First-principles data

r2SCAN+rVV10 run on tetragonal Ba3As2 (barium arsenide) (space group No. 122) finished: Ba 5p PDOS per atom integrated over occupied states = 6.0, VBM-referenced center of mass of the occupied Ba 5p partial DOS = -13.27 eV, As 4s PDOS per atom integrated over occupied states = 1.8, VBM-referenced center of mass of the occupied As 4s partial DOS = -8.87 eV, As 4p PDOS per atom integrated over occupied states = 5.0, VBM-referenced center of mass of the occupied As 4p partial DOS = -0.93 eV
r2SCAN+rVV10 shifted to the HSE06 gap run on C20H30F6FeP (space group C2/m) finished: static refractive index n(0) = 1.62, optical permittivity ε_opt = 2.62, RI at 589 nm = 1.64, long-wavelength birefringence = 0.073, Δn(589 nm) = 0.091, Abbe number (νd) = 37